Computed values

Task: estimate the LDA result for WCo3AlCu [I4/mmm].
Answer: net magnetic moment 0.35 μB per formula unit

Q: What does r2SCAN give for Mn7Ga [Im-3m]?
A: The total spin moment is 3.83 μB/formula unit.

Q: What does r2SCAN give for LaCo9Si4 [I4/mcm]?
A: The net magnetic moment is 10.15 μB/formula unit.

Q: What does r2SCAN give for Bi2O3 [R32]?
A: The magnetic moment per formula unit is 0.00 μB.

Task: estimate the PBE result for CuCo [P3m1].
Answer: magnetic moment 1.64 μB per formula unit

Task: estimate the PBEsol result for Li2Sc6Sb3Se6 [P-31m].
Answer: magnetic moment per formula unit 0.00 μB

Q: What does WC give for FeCu3 [P4/mmm] (remark: other calculations of this phase find no net moment)?
A: The total moment μ_tot is 2.64 μB per formula unit.

Q: What does TASK give for La3MnGa3Ge2 [P-62m] (remark: not the ground state)?
A: The magnetic moment is 3.75 μB/formula unit.

Q: What does r²SCAN+rVV10 give for Y3GeN2 [P63/mmc]?
A: The total spin moment is 0.00 μB per formula unit.

Task: estimate the r2SCAN result for MgGa2 [Pbam].
Answer: net magnetic moment 0.00 μB/formula unit

Task: estimate the r²SCAN+rVV10 result for MgCdI4 [Cm].
Answer: magnetic moment 0.00 μB per formula unit

Q: What does r2SCAN give for W5ReSi12 [Cmmm]?
A: The total magnetic moment is 0.00 μB/formula unit.